r2SCAN gives Pb3Co in contact with a-Al2O3 (remark: a learned potential made the glass; this method failed a lab check: effective work function on HfO₂) a Φ_m,eff of 4.096 eV.
r2SCAN predicts that crystalline HfTiC2 in contact with a-HfSiO4, with 2 interfacial O atoms per nm² (remark: a learned potential made the glass; this method failed its lab check) has a Φ_m,eff of 3.848 eV.